First-principles data

Task: estimate the r2SCAN result for NbMo15 (space group Pm-3m).
Answer: energy above hull 0.0 meV/atom, cohesive energy 5.71 eV/atom, states at Fermi level 0.44 per eV per atom, unenhanced Sommerfeld coefficient 16.6 mJ/(mol K²) and density 10.09 g/cm³

Q: What does r2SCAN give for YRh6Ge4 (space group P-6m2)?
A: The energy above hull is 0.0 meV/atom, the cohesive energy is 5.53 eV/atom, the states at Fermi level is 0.35 per eV per atom, the unenhanced Sommerfeld coefficient is 9.1 mJ/(mol K²) and the density is 9.80 g/cm³.

Task: estimate the r²SCAN+rVV10, harmonic, at constant volume result for Zr<sub>2</sub>YN<sub>3</sub> (space group #164).
Answer: harmonic heat capacity at 298 K by r2SCAN 118.8 J/(mol K)

Task: estimate the r2SCAN result for Co<sub>12</sub>V<sub>2</sub>P<sub>7</sub> (space group #174).
Answer: energy above hull 19 meV/atom, cohesive energy 4.82 eV/atom, states at Fermi level 0.23 per eV per atom, unenhanced Sommerfeld coefficient 11.6 mJ/(mol K²) and density 7.34 g/cm³

Task: estimate the r2SCAN result for Ti<sub>2</sub>ScN<sub>3</sub> (space group #71).
Answer: vibrational entropy (50 K) 1.2 J/(mol K), vibrational entropy (100 K) 12.0 J/(mol K), vibrational entropy (200 K) 49.8 J/(mol K), vibrational entropy (298 K) 88.8 J/(mol K), vibrational entropy (600 K) 177.0 J/(mol K) and vibrational entropy (1000 K) 249.6 J/(mol K)

Q: What does r2SCAN give for SnZnP<sub>2</sub>O<sub>7</sub> (space group #2)?
A: The vibrational entropy (50 K) is 25 J/(mol K), the vibrational entropy (100 K) is 69 J/(mol K), the vibrational entropy (200 K) is 151 J/(mol K), the vibrational entropy (298 K) is 217 J/(mol K), the vibrational entropy (600 K) is 366 J/(mol K) and the vibrational entropy (1000 K) is 494 J/(mol K).

Q: What does r2SCAN give for Zn<sub>4</sub>AgY (space group #216)?
A: The energy above hull is 112 meV/atom, the cohesive energy is 2.35 eV/atom, the states at Fermi level is 0.50 per eV per atom, the unenhanced Sommerfeld coefficient is 7.02 mJ/(mol K²) and the density is 7.42 g/cm³.

Q: What does r²SCAN, quasi-harmonic to first order, at constant pressure, with the electrons' part, if any give for Zr<sub>2</sub>MgO<sub>5</sub> (space group #63)?
A: The heat capacity at constant pressure at 300 K by r2SCAN is 153.6 J/(mol K).

Q: What does PBEsol give for Ti<sub>4</sub>BN<sub>3</sub> (space group #221)?
A: The lowest optical phonon at the zone centre (negative if imaginary) is 273.0 cm⁻¹, the mean linear thermal expansion coefficient at 300 K is 6.665 10⁻⁶/K, the mean Grüneisen parameter at 300 K is 1.744, the heat capacity at constant pressure at 300 K is 145.20 J/(mol K) and the entropy at 298.15 K is 109.84 J/(mol K).

Q: What does r²SCAN+rVV10 give for TiInCoS<sub>3</sub> (space group #11)?
A: The isochoric heat capacity (50 K) is 39.0 J/(mol K), the isochoric heat capacity (100 K) is 79.8 J/(mol K), the isochoric heat capacity (200 K) is 122.4 J/(mol K), the isochoric heat capacity (298 K) is 135.6 J/(mol K), the isochoric heat capacity (600 K) is 145.8 J/(mol K) and the isochoric heat capacity (1000 K) is 148.2 J/(mol K).

Q: What does r²SCAN+rVV10, harmonic, at constant volume give for ThOSe (space group P4/nmm)?
A: The harmonic heat capacity at 298 K by r2SCAN is 66.9 J/(mol K).
As measured, it has a heat capacity of 72.75 J/(mol K) (PbFCl type, 300 K).

Q: What does r²SCAN, harmonic give for Be<sub>2</sub>Ni (space group #70)?
A: The ratio of the lowest phonon gap's upper edge to its lower (1 if there is no gap) by r2SCAN is 1, the zero-point energy by r2SCAN is 72.7 meV per atom and the vibrational entropy at 298 K by r2SCAN is 47.1 J/(mol K).